{"compound": "LiNdTi2O6", "space_group": "Pmc21, no. 26", "method": "r²SCAN", "vibrational free energy (50 K) [meV/atom]": 68, "vibrational free energy (100 K) [meV/atom]": 67, "vibrational free energy (200 K) [meV/atom]": 59, "vibrational free energy (298 K) [meV/atom]": 45, "vibrational free energy (600 K) [meV/atom]": -36, "vibrational free energy (1000 K) [meV/atom]": -198}
{"compound": "Zn2GeSe4", "space_group": "I-42m, no. 121", "system": "for T = 300 K", "method": "r²SCAN", "cubic forces at classical thermal displacements percent of harmonic": 19, "four phonon percent of heat carrying phonons scattering": 9, "tunnelling percent of conductivity": 1}